Calculated properties

HSE06 run on NiO2H (space group Cm) finished: electronic band gap at the HSE06 level = 1.72 eV [measured: NiO2H (phase not stated): optical gap = 1.75 eV (approximate, n-type, charged electrode material, optical absorption)]